| formula | symmetry | case | theory | remark | result |
|---|---|---|---|---|---|
| MgCd2ZnTe4 | R3m, no. 160 | R3m order with 20% unlike pairs | HSE06 | - | energy per atom referenced to the R3m-ordered phase with 40% unlike pairs 1.430 meV per atom |
| Mn(H2PO4)2·4H2O | P-1 | - | r²SCAN+U+rVV10 and HSE06 | - | ε(0) 5.4 |
| Cs2MnGaH6 | P-3m1, no. 164 | - | r2SCAN | - | electron band mass 1.50 m_0 |
| SiO2 on Si (100), abrupt model | - | - | r²SCAN with dielectric-dependent hybrid r²SCAN band edges | the glass was annealed by switching bonds; doubtful; this method missed its lab check | IPE threshold 4.33 eV |
| Li4BiScO6 | C2, no. 5 | - | r2SCAN | - | formation energy per atom -2.18 eV atom⁻¹ |
| MoSeS | P-3m1, no. 164 | - | r²SCAN+rVV10 | - | modulus of elasticity in shear 29 GPa; E 74 GPa |
| I4/mmm Pt2Si(112) on P-4m2 Si3Ge(112) [diamond structure (110)] | - | - | r²SCAN+rVV10 | - | shortest interatomic distance across the interface 2.33 angstrom; interface dipole 0.65 eV |
| C13H8BrI2NO | P-1, no. 2 | - | r²SCAN+rVV10 shifted to the HSE06 gap | - | long-wavelength index of refraction 2.00; electronic dielectric constant 4.01; n(589 nm) 2.16; long-wavelength birefringence 0.677; birefringence value (Δn) at λ = 589 nm 0.918; Abbe's number 5.8 |
| Ga2SiS | I-42d | +1% uniaxial strain along [100] | r²SCAN+D4 | - | calculated smallest valence-to-conduction band gap at the same k-point 1.910 eV |
| HfTi2Se6 | P-31m | - | r²SCAN+rVV10 | - | hafnium electric field gradient (Vzz) -7.05 ×10²¹ V/m²; Hf quadrupolar asymmetry parameter ηQ 0.00; magnitude of CQ(Hf) 575 MHz; highest ν_NQR(Hf) 123 MHz; titanium electric field gradient (Vzz) -1.92 ×10²¹ V/m²; Ti quadrupolar asymmetry parameter ηQ 0.00 |
| RbHgFe2Br8 | P-1, no. 2 | - | r²SCAN+U+rVV10 shifted to the HSE06 gap | - | calculated energy difference ΔE (absorption onset minus band gap) 0.01 eV; lowest photon energy with direct absorption coefficient α_dir ≥ 10 μm⁻¹ 2.91 eV; 589 nm absorption coefficient due to k-conserving transitions 1.7 per μm; ideal PCE at 0.5 μm absorber thickness (direct transitions only) 18.9 % |
| In2Ge2O7 (010) on MgGeO3 (110) | - | - | r²SCAN+rVV10 | - | interfacial work of separation 1.15 J/m²; shortest interatomic distance across the interface 2.03 angstrom; interface dipole 0.40 eV |
| Ba2U2O7 | Imma | (001) surface | r2SCAN | with the H2O split | adsorption energy of H2O at a cation site -2.54 eV |
| Cu3Ga3SiSe8 | P-4, no. 81 | Se-site N (N_Se), site 4h at 0.25 0.25 0.39, in the growth that favours it most | r²SCAN with HSE06 band edges | further charges may be stable | defect formation energy ΔHD,q (q = 0, EF = EV) 2.77 eV; defect formation energy ΔHD,q (q = -1, EF = EV) 3.15 eV |
| C4H6Mn2O6 | P2_1/c, no. 14 | - | r²SCAN+U+rVV10 | - | valence-band separation Ev1 − Ev2 within the VBM spin channel 0.05 eV |
| Pt2Sc23Ga7O48 | P1 | - | HSE06 | - | calculated VBM–CBM gap 2.70 eV |